DFT results

## thortveitite-type copper diarsenate
r2SCAN results
unit cell volume (22 atoms): 271.7 Å³
volume per atom: 12.35 Å³

## anti-Ruddlesden–Popper Bi$_{2}$Ca$_{4}$O
PET-MAD-S 1.6 (machine-learned potential) results
unit cell volume: 368.6 Å³
number of atoms in the cell: 14

## orthorhombic MnCrB$_{4}$ (space group Immm)
r2SCAN results
unit cell volume (12 atoms): 94.68 Å³

## cubic platinum (Pt) (space group Fm$\bar{3}$m)
PET-OMAD-S (machine-learned potential) results
unit cell volume (4 atoms): 59.99 Å³
volume per atom: 15.00 Å³

## monoclinic InAl$_{3}$Hg$_{2}$Te$_{8}$ (space group C2)
PBEsol+D3 results
unit cell volume: 886.3 Å³
number of formula units Z: 2
volume per atom: 31.65 Å³

## β-V2O5 (space group P21/m)
PET-OMAD-S+D3(BJ) (machine-learned potential) results
unit cell volume: 153.2 Å³
number of formula units Z: 2
volume per atom: 10.94 Å³

## tetragonal BiCdSrH (space group P4/nmm)
PBEsol results
unit cell volume (8 atoms): 184.3 Å³

## monoclinic Ge$_{4}$S$_{2}$SeTe (space group Pm)
optB86b-vdW results
unit cell volume: 188.3 Å³
number of atoms in the cell: 8

## Zn3Ga6Ge2SiAs3P9 (space group Cm)
r2SCAN results
unit cell volume (48 atoms): 984.0 Å³

## MnGaAl2 (space group I4/mmm)
r2SCAN results
unit cell volume (8 atoms): 117.1 Å³

## SbAs9Cl26 (space group P-1)
rev-vdW-DF2 results
unit cell volume (Z = 2): 2087 Å³

## triclinic In$_{2}$LiSe$_{3}$I (space group P1)
PBEsol results
unit cell volume (7 atoms): 206.0 Å³
volume per atom: 29.42 Å³

## rhombohedral V$_{2}$Ti$_{2}$C$_{3}$ (space group R3m)
WC results
unit cell volume (hexagonal axes): 219.9 Å³
number of atoms in the cell: 21
volume per atom: 10.47 Å³

## orthorhombic NiMn$_{3}$Lu$_{2}$Ge$_{4}$ (space group C222)
SevenNet-0 (machine-learned potential) results
unit cell volume (20 atoms): 324.4 Å³

## monoclinic Pu$_{3}$LaK$_{4}$O$_{12}$ (space group C2/m)
r2SCAN+U results
unit cell volume (40 atoms): 643.2 Å³

## zinc-blende cadmium(II) telluride
vdW-DF-cx results
unit cell volume (Z = 4): 276.3 Å³